Calculated properties

| formula | symmetry | functional | result |
|---|---|---|---|
| C10H13Cl3S2Se | P-1 | r²SCAN+rVV10 | hole effective mass along the b axis 8.5 mₑ |
| La₂Th₂S₇ | Imm2, no. 44 | DFT (r2SCAN) | hole effective mass along the b axis 0.36 mₑ; m*h,a 0.69 mₑ; c-axis hole effective mass 2.6 mₑ |
| C₁₄H₁₀BrN₃ | Cc, no. 9 | r²SCAN+rVV10 | m*h,a 1.4 mₑ; c-axis hole effective mass 47 mₑ |
| RaSi(PO₄)₂ | C2/m, no. 12 | DFT (r2SCAN) | hole effective mass along the b axis 1.0 mₑ; hole effective mass at 10° from [101̄] 4.8 mₑ; hole effective mass at 10° from [101] 14 mₑ |
| Cs₃FeBr₅ | I4/mcm, no. 140 | r²SCAN+U+rVV10 | basal-plane hole effective mass 11 mₑ; c-axis hole effective mass 11 mₑ |